Simulation summary

When Nd<sub>2</sub>O<sub>3</sub> (0001)/MoSe<sub>2</sub> (0001) is calculated with r2SCAN+rVV10, the separation work is 0.370 J/m2, the shortest interatomic distance across the interface is 3.11 Å and the interfacial dipole is 0.0185 eV.
We ran r2SCAN+U on triclinic Ca<sub>2</sub>MgFe(CO<sub>3</sub>)<sub>4</sub> (space group P-1) and found that its E<sub>VBM</sub> − E<sub>VBM</sub>(opposite spin) is 1.03 eV and its energy separation between the spin-up and spin-down conduction band minima is 0.73 eV.
When the (001) surface of MoTe3O9 (space group P21) is calculated with r2SCAN+rVV10, the surface energy γ is 0.4 J/m2.
When Nd (0001)/Bi<sub>2</sub>GeTe<sub>4</sub> (0001) is calculated with r2SCAN+rVV10, the shortest interatomic distance across the interface is 2.95 Å and the interfacial dipole is -1.32 eV.
We ran r2SCAN on orthorhombic Pb<sub>2</sub>B<sub>5</sub>O<sub>9</sub>Br (space group Pnn2) and found that its ΔE<sub>hull</sub> is 0.0 meV atom⁻¹, its cohesive energy of the solid is 6.03 eV/atom, its density is 5.30 g/cc and its energy of formation including the spin-orbit interaction is -2.250 eV/atom.
When tetragonal Sr<sub>4</sub>SiP<sub>4</sub> (space group P4<sub>2</sub>/nmc) is calculated with r2SCAN+rVV10, the average volume per atom is 27 Å3/atom.
When orthorhombic Al<sub>3</sub>NPAs (space group Imm2) (uniaxially strained by +1% along [010], zero transverse strain) is calculated with r2SCAN0, the calculated minimum direct energy gap is 2.123 eV.
When monoclinic intermetallic Sr<sub>3</sub>CuSn<sub>3</sub> (space group C2/m) is calculated with r2SCAN, the Sr 4d partial density of states at the Fermi level per eV per Sr atom is 0.24, the Cu 3d partial density of states at the Fermi level per eV per Cu atom is 0.12, the Sn 5s partial density of states at the Fermi level per eV per Sn atom is 0.015 and the Sn 5p partial density of states at the Fermi level per eV per Sn atom is 0.35.
When F-43m SiGe(110) on P42/mnm SnO2(110) is calculated with r2SCAN+rVV10 with HSE06 band edges, the valence band step from SnO<sub>2</sub> to SiGe is 3.18 eV and the conduction band step from SnO<sub>2</sub> to SiGe is 1.33 eV.
We ran r2SCAN+rVV10 on Pm-3n V3Sn(110) on I-42d CuAlSe2(101) and found that its shortest interatomic distance across the interface is 2.40 Å and its interfacial dipole is -0.71 eV.
When monoclinic lithium palladium rhodium oxide Li<sub>2</sub>PdRh<sub>2</sub>O<sub>6</sub> (space group C2/m) is calculated with r2SCAN, the formation energy is -1.2 eV/atom.
We ran r2SCAN on rhombohedral ordered Ba<sub>0.4</sub>Sr<sub>0.6</sub>O (space group R-3m) and found that its density is 5.47 g/cc, its energy relative to competing phases is 22 meV atom⁻¹ and its cohesive energy of the solid is 5.23 eV/atom.